Simulation summary

| Compound | Symmetry | Functional | Lattice constant a [Å] | Lattice constant b [Å] | Lattice constant c [Å] | Density [g/cm³] | Mean distance to the nearest neighbour [Å] | Shortest distance from In to its first shell of neighbours [Å] |
|---|---|---|---|---|---|---|---|---|
| orthorhombic LuNiIn2 | Cmcm | DFT (r2SCAN) | 4.240 | 10.25 | 7.332 | 9.655 | 2.702 | 2.638 |